DFT results

Formula; Space group; Theory; Result
monoclinic Ag3PuCl2F6; C2/m, no. 12; r2SCAN+U; "magnetization 0.15 T; P(E_F) 65 %"
tetragonal CoPd; P4/mmm, no. 123; EAM (force field); frequency of the lowest Γ-point optical mode (negative values denote imaginary frequencies) 178.7 cm⁻¹
Ni3S2; R32; r2SCAN meta-GGA; magnetic moment 0.00 Bohr magnetons per atom
La4AuZn3; P4/mmm; r2SCAN meta-GGA; "elastic constant C11 81.6 GPa; elastic constant C12 41.7 GPa; elastic constant C13 41.3 GPa; elastic constant C33 75.9 GPa; elastic constant C44 30.4 GPa; elastic constant C66 33.7 GPa"